DFT results

stannite Ag2CdSnS4 (at 300 K) was studied in r2SCAN+rVV10, where its median MFP of heat-carrying phonons equals 2.9 nm, its median heat-carrier speed equals 1.2 km s⁻¹ and its median phonon lifetime (heat-carrying modes) equals 2.1 ps.

EuGa2Si2O8 (P-3) (at 600 K) was studied in DFT (r2SCAN), where its median MFP of heat-carrying phonons equals 7.9 nm, its median heat-carrier speed equals 2.4 km s⁻¹ and its median phonon lifetime (heat-carrying modes) equals 3.0 ps.

orthorhombic Sr2BiAlS5 (No. 36) (at 300 K) was studied in DFT (r2SCAN), where its median MFP of heat-carrying phonons equals 15 nm, its median heat-carrier speed equals 1.9 km s⁻¹ and its median phonon lifetime (heat-carrying modes) equals 7.9 ps.

hexagonal CsDyS2 (No. 194) (at 600 K) was studied in r2SCAN+rVV10, where its median MFP of heat-carrying phonons equals 12 nm, its median heat-carrier speed equals 2.0 km s⁻¹ and its median phonon lifetime (heat-carrying modes) equals 6.4 ps.

Within r2SCAN+U, trigonal ZnMn2O6 (No. 162) (at 300 K) is found to have a median MFP of heat-carrying phonons of 19 nm, a median heat-carrier speed of 3.5 km s⁻¹ and a median phonon lifetime (heat-carrying modes) of 5.3 ps.

Within DFT (r2SCAN), trigonal Sc2WO6 (No. 150) (at 300 K) is found to have a median MFP of heat-carrying phonons of 66 nm, a median heat-carrier speed of 3.0 km s⁻¹ and a median phonon lifetime (heat-carrying modes) of 15 ps.

Within r2SCAN+rVV10, monoclinic Mn2HfSe6 (No. 12) (at 300 K) is found to have a median MFP of heat-carrying phonons of 62 nm, a median heat-carrier speed of 1.9 km s⁻¹ and a median phonon lifetime (heat-carrying modes) of 29 ps.

Within r2SCAN+U, orthorhombic UVO5 (No. 57) (at 300 K) is found to have a median MFP of heat-carrying phonons of 28 nm, a median heat-carrier speed of 2.9 km s⁻¹ and a median phonon lifetime (heat-carrying modes) of 6.1 ps.

marcasite-type iron diphosphide (No. 58) (at 300 K) was studied in DFT (r2SCAN), where its median MFP of heat-carrying phonons equals 66 nm, its median heat-carrier speed equals 3.9 km s⁻¹ and its median phonon lifetime (heat-carrying modes) equals 17 ps.

Within DFT (r2SCAN), hexagonal BaYSi4N7 (No. 186) (at 600 K) is found to have a median MFP of heat-carrying phonons of 48 nm, a median heat-carrier speed of 4.0 km s⁻¹ and a median phonon lifetime (heat-carrying modes) of 9.4 ps.

SrAlB3O7 (Cmme) (at 600 K) was studied in DFT (r2SCAN), where its median MFP of heat-carrying phonons equals 7.9 nm, its median heat-carrier speed equals 4.2 km s⁻¹ and its median phonon lifetime (heat-carrying modes) equals 2.9 ps.

Within r2SCAN+rVV10, orthorhombic Ba2MgP2 (No. 36) (at 300 K) is found to have a median MFP of heat-carrying phonons of 37 nm, a median heat-carrier speed of 2.0 km s⁻¹ and a median phonon lifetime (heat-carrying modes) of 18 ps.

layered lithium chromium oxide (No. 166) (at 300 K) was studied in r2SCAN+U, where its median MFP of heat-carrying phonons equals 18 nm, its median heat-carrier speed equals 4.7 km s⁻¹ and its median phonon lifetime (heat-carrying modes) equals 3.5 ps.

monoclinic SrMg3Si2 (No. 12) (at 600 K) was studied in DFT (r2SCAN), where its median MFP of heat-carrying phonons equals 16 nm, its median heat-carrier speed equals 3.3 km s⁻¹ and its median phonon lifetime (heat-carrying modes) equals 4.4 ps.

YHfSbO6 (P-31c) (at 300 K) was studied in DFT (r2SCAN), where its median MFP of heat-carrying phonons equals 70 nm, its median heat-carrier speed equals 2.9 km s⁻¹ and its median phonon lifetime (heat-carrying modes) equals 17 ps.

Within DFT (r2SCAN), triclinic Gd4Zr3O12 (No. 2) (at 300 K) is found to have a median MFP of heat-carrying phonons of 42 nm, a median heat-carrier speed of 3.1 km s⁻¹ and a median phonon lifetime (heat-carrying modes) of 12 ps.

Within r2SCAN+U, rhombohedral Y2MnSnO6 (No. 146) (at 300 K) is found to have a median MFP of heat-carrying phonons of 57 nm, a median heat-carrier speed of 3.0 km s⁻¹ and a median phonon lifetime (heat-carrying modes) of 15 ps.

monoclinic Fe6O7F5 (No. 5) (at 600 K) was studied in r2SCAN+U, where its median MFP of heat-carrying phonons equals 9.7 nm, its median heat-carrier speed equals 3.5 km s⁻¹ and its median phonon lifetime (heat-carrying modes) equals 2.2 ps.

trippkeite (copper(II) metaarsenite) (at 300 K) was studied in DFT (r2SCAN), where its median MFP of heat-carrying phonons equals 3.5 nm, its median heat-carrier speed equals 2.3 km s⁻¹ and its median phonon lifetime (heat-carrying modes) equals 1.3 ps.

CuCoCrO4 (P4122) (at 300 K) was studied in r2SCAN+U, where its median MFP of heat-carrying phonons equals 48 nm, its median heat-carrier speed equals 3.7 km s⁻¹ and its median phonon lifetime (heat-carrying modes) equals 14 ps.

Within DFT (r2SCAN), orthorhombic RbNa2BO3 (No. 59) (at 300 K) is found to have a median MFP of heat-carrying phonons of 7.8 nm, a median heat-carrier speed of 2.4 km s⁻¹ and a median phonon lifetime (heat-carrying modes) of 3.6 ps.

γ-cobalt metavanadate (No. 2) (at 600 K) was studied in r2SCAN+U, where its median MFP of heat-carrying phonons equals 11 nm, its median heat-carrier speed equals 3.4 km s⁻¹ and its median phonon lifetime (heat-carrying modes) equals 2.9 ps.

orthorhombic nickel niobate (NiNb2O6) (No. 60) (at 300 K) was studied in r2SCAN+U, where its median MFP of heat-carrying phonons equals 39 nm, its median heat-carrier speed equals 3.2 km s⁻¹ and its median phonon lifetime (heat-carrying modes) equals 9.7 ps.

Within DFT (r2SCAN), trigonal LiPdAlF6 (No. 163) (at 300 K) is found to have a median MFP of heat-carrying phonons of 32 nm, a median heat-carrier speed of 3.2 km s⁻¹ and a median phonon lifetime (heat-carrying modes) of 8.1 ps.

tetragonal Zn2SnSiP4 (No. 82) (at 600 K) was studied in DFT (r2SCAN), where its median MFP of heat-carrying phonons equals 210 nm, its median heat-carrier speed equals 3.2 km s⁻¹ and its median phonon lifetime (heat-carrying modes) equals 73 ps.

Within DFT (r2SCAN), triclinic BaAuF6 (No. 2) (at 300 K) is found to have a median MFP of heat-carrying phonons of 8.7 nm, a median heat-carrier speed of 1.9 km s⁻¹ and a median phonon lifetime (heat-carrying modes) of 4.4 ps.

Within r2SCAN+rVV10, trigonal YAgTe2 (No. 156) (at 300 K) is found to have a median MFP of heat-carrying phonons of 24 nm, a median heat-carrier speed of 1.5 km s⁻¹ and a median phonon lifetime (heat-carrying modes) of 12 ps.

tetragonal UP2S6 (No. 84) (at 600 K) was studied in r2SCAN+rVV10, where its median MFP of heat-carrying phonons equals 32 nm, its median heat-carrier speed equals 2.0 km s⁻¹ and its median phonon lifetime (heat-carrying modes) equals 12 ps.